jadeite (NaAlSi2O6) by r²SCAN => unit cell volume (40 atoms) 402.0 Å³
AgMg3Al4(HPO4)4(PO4)4·8H2O (P1) by r²SCAN => cell volume 766.1 Å³, number of formula units Z 1, volume per atom 10.08 Å³
fluorite CeO2 by r²SCAN => unit cell volume (12 atoms) 160.5 Å³
Fe1 Ir2 Ta1 (I-4m2, tetragonal) by MACE-MPA-0 (machine-learned potential) (remark: not the ground state) => unit cell volume (8 atoms) 117.7 Å³, volume per atom 14.71 Å³
Bi1 Cu3 S4 (I-42m, tetragonal) by MACE-MPA-0 (machine-learned potential) => unit cell volume (Z = 2) 329.4 Å³
LuTaO4 (I-4m2) by SCAN+rVV10 => unit cell volume (Z = 2) 169.1 Å³, volume per atom 14.09 Å³
Li2 O4 W1 (Fmm2, orthorhombic) by HSE06 => volume of the unit cell 298.5 Å³, number of formula units Z 4, volume per atom 10.66 Å³
As1 Cs1 Ga1 H1 (P3m1, trigonal) by PBEsol => conventional cell volume (4 atoms) 95.28 Å³
C5 Hf4 Ti1 (R-3m, rhombohedral) by r²SCAN => unit cell volume (hexagonal axes) 361.2 Å³, number of formula units Z 3
Ge1 Sb1 Sc1 Te4 (R3m, rhombohedral) by LDA => unit-cell volume (hexagonal axes) 598.7 Å³, number of formula units Z 3
In8Sn (I4/mmm) by PBEsol => unit-cell volume (Z = 2) 457.3 Å³, volume per atom 25.40 Å³
In1 Na1 O6 Te2 (Pbca, orthorhombic) by revTPSS => cell volume V 1204 Å³, number of formula units Z 8
Rb5AuSn4 (P-1) by r²SCAN => unit cell volume (Z = 2) 891.0 Å³
HfCuGe (P63/mmc) by r²SCAN => volume of the unit cell (6 atoms) 95.04 Å³
Mn1 O7 Y3 (C2221, orthorhombic) by r2SCAN+U => unit cell volume (Z = 4) 554.0 Å³
Mg1 O4 Zn3 (P-4m2, tetragonal) by BLYP => cell volume V 101.0 Å³, number of formula units Z 1
ScHfSn (P4/nmm) by HSE06 => conventional cell volume (6 atoms) 140.4 Å³, volume per atom 23.41 Å³
Ba2 Hf3 O9 Sr1 (Cmmm, orthorhombic) by PBE => cell volume 436.6 Å³, number of atoms in the cell 30
LaLuAg2Cu2Zn6 (Imm2) by r²SCAN => volume of the conventional unit cell (24 atoms) 413.3 Å³
Mo1 Ni8 (I4/mmm, tetragonal) by PBE => conventional cell volume (18 atoms) 203.6 Å³, volume per atom 11.31 Å³
H2 O2 V1 (P-3m1, trigonal) by r2SCAN+U => cell volume 41.85 Å³, number of formula units Z 1
In1 N3 Sc1 Y1 (Imm2, orthorhombic) by PET-OMat-S (machine-learned potential) => unit cell volume (Z = 2) 157.6 Å³
Cu1 In2 Zn1 (P63/mmc, hexagonal) by HSEsol => unit cell volume (Z = 2) 155.4 Å³
Hf2 N4 Zr3 (P-3m1, trigonal) by r2SCAN-L => cell volume 119.0 Å³, number of formula units Z 1